Simulation summary

- InMn3Ni12 (P4/mmm, no. 123): r²SCAN field gradient Vzz (In) 1.10 ×10²¹ V/m², field gradient's asymmetry (In) 0.00, quadrupole coupling size (In) 20.5 MHz, highest NQR line (In) 3.41 MHz
- BaLaLiTe3 (Cmcm, no. 63): HSE06 calculated band gap 1.74 eV
- CaO6PaW (P-31c, no. 163): r²SCAN effective density of valence states at 300 K 1.1e+21 per cm³, distance to the next valence band of its spin 0.00 eV
- Al2Mg3Se6 (R3, no. 146), temperature: 600 K: r2SCAN+rVV10 frequency below which heat is carried in 100 nm grains (50%) 43 cm-1, frequency below which heat is carried in 100 nm grains (90%) 120 cm-1
- LaCo2Ga9 (P6/mmm): r²SCAN shear modulus 41.0 GPa, Young's modulus 108 GPa, Poisson ratio 0.32, density 7.26 g/cm³, hydrostatic bulk modulus 96.6 GPa, universal anisotropy index 0.64
- O6OsRbTe (P312, no. 149): r²SCAN formation energy -1.29 eV per atom
- bismuth oxide iodate (BiO(IO3)) (Pca2_1, no. 29), Li_i: r2SCAN+rVV10 with HSE06 band edges (remark: further charges may be stable) unpaired electrons (charge +1) 0.00, unpaired electrons (charge 0) 1
- Br5Rb2Ti (Pmmm, no. 47): r2SCAN+U+rVV10 calculated least direct gap 1.77 eV